PbTi2SnO6 (R-3, no. 148) / r²SCAN+rVV10 / unit-cell volume (hexagonal axes, 60 atoms) 925.8 Å³ / volume per atom 15.43 Å³